First-principles data

* GaZr3N2 [P63/mmc, hexagonal]: r2SCAN meta-GGA energy above hull 65 meV/atom, cohesive energy 6.39 eV/atom, states at Fermi level 0.46 per eV per atom, unenhanced Sommerfeld coefficient 6.48 mJ/(mol K²), density 6.99 g/cm³
* Au8In2Si [Cm, monoclinic]: r2SCAN meta-GGA energy above hull 44 meV/atom, cohesive energy 3.42 eV/atom, states at Fermi level 0.27 per eV per atom, unenhanced Sommerfeld coefficient 7.0 mJ/(mol K²), density 14.54 g/cm³, formation energy with spin-orbit coupling -0.072 eV/atom